With r2SCAN, we obtain for rhombohedral Ca2ErTaO6 (#146) a crystal density of 6.56 g/cm³ and an E_hull (compound itself excluded from the hull) of 15 meV/atom.